First-principles data

monoclinic Fe$_5$Co$_2$ [C2/m, No. 12] / EAM (force field) / unit cell volume (14 atoms) 161.1 Å³ / volume per atom 11.51 Å³
tetragonal Ir$_3$Co [I4/mmm, No. 139] / DFT (r2SCAN) (remark: doubtful) / cell volume 108.5 Å³ / number of atoms in the cell 8 / volume per atom 13.56 Å³